Computed values

compound; symmetry; functional; result
CrB-type TaB; -; r2SCAN meta-GGA; "unit-cell volume (Z = 4) 89.84 Å³; volume per atom 11.23 Å³"
hexagonal Ga3 Ir1 Ni2 Ti3; P-62m, #189; r2SCAN meta-GGA; "unit cell volume 127.2 Å³; number of formula units Z 1; volume per atom 14.13 Å³"